## skutterudite IrAs3, (310) face, terminated by As over 2 Ir
r2SCAN meta-GGA results
work function: 4.88 eV

## rhombohedral Zn6Ag6Mg (R-3), (4-3-11) face
r2SCAN meta-GGA results
work function: 4.24 eV

## orthorhombic Fe2Zr3Si3 (Cmcm), (001) face, terminated by ZrSi over Zr
r2SCAN meta-GGA results
work function: 3.64 eV

## Mo4Nb, (010)-oriented film, about 9 Å thick ({110} on the underlying cubic axes), with W for the outermost Mo
DFT (PBEsol) results
work function: 4.82 eV